First-principles data

rock-salt PbTe was studied in r2SCAN and r2SCAN+rVV10, where its static dielectric constant equals 271.0. In experiments on it, the static permittivity is 428 (298 K). orthorhombic Ba$_2$Ir$_4$GaGe$_4$ [#63] was studied in r²SCAN, where its resistivity times mean free path along worst axis equals 68.7 ×10⁻¹⁶ Ω m². a R$\bar{3}$m YOF(0001)/F$\bar{4}$3m BN(110) stack was studied in r2SCAN+rVV10 with HSE06 band edges, where its valence offset (film less substrate) equals 0.19 eV and its conduction offset (film less substrate) equals 1.05 eV. tetragonal Ba$_2$FeO$_2$F$_2$ [#139] was studied in HSE03, where its lowest optical phonon at the zone centre (negative if imaginary) equals 88.14 cm⁻¹.